According to PBE+D3, Rb2CuCl4 (Cmce) has a volume of the unit cell (Z = 4) of 786.5 Å³ and a volume per atom of 28.09 Å³.
According to OFR2, AuCdSb (P6₃mc) has a unit cell volume of 139.2 Å³ and a number of formula units Z of 2.
At the r²SCAN level, Ta2SiC (P63/mmc) shows a unit cell volume (8 atoms) of 109.8 Å³.
At the GGA-PBEsol level, cubic Laves phase V₂Zr shows a unit-cell volume (Z = 8) of 382.1 Å³.
At the GGA-PBEsol level, MoN₂Zr (P31m) shows a unit-cell volume of 137.6 Å³ and a number of atoms in the cell of 12.
At the r²SCAN level, FeIrP₆ (C2/m) shows a conventional cell volume (32 atoms) of 495.0 Å³ and a volume per atom of 15.47 Å³.
According to GGA-PBEsol, Ga₂Rh₂Sr (Fddd) has a volume of the conventional unit cell (40 atoms) of 801.5 Å³.
At the PET-OMat-S (machine-learned potential) level, RhCo2CuAl4 (R-3m) shows a cell volume (hexagonal axes, Z = 3) of 301.0 Å³.
According to PET-OMat-S (machine-learned potential), AlFeMgNb (F4̄3m) has a volume of the conventional unit cell (Z = 4) of 236.7 Å³ and a volume per atom of 14.79 Å³.
According to r²SCAN+rVV10, ScTi2Co2Sb3 (Pmn21) has a volume of the conventional unit cell (16 atoms) of 300.6 Å³.
At the r²SCAN+rVV10 level, CdLaLiSb₂ (Cmc2₁) shows a unit cell volume of 546.6 Å³ and a number of formula units Z of 4.
According to Stillinger-Weber (force field), ordered Hg₀.₂Zn₀.₄Cd₀.₄S₀.₂Te₀.₈ (C2) has a unit cell volume (20 atoms) of 591.0 Å³.